DFT results

We ran DFT-PBE on Ho4Ni2InGe4 (space group C2/m) and found that its unit cell volume (22 atoms) is 434.7 Å³ and its volume per atom is 19.76 Å³.

When BaMgSi4O10 (space group P4/ncc) is calculated with DFT-r2SCAN, the unit cell volume (Z = 4) is 915.8 Å³.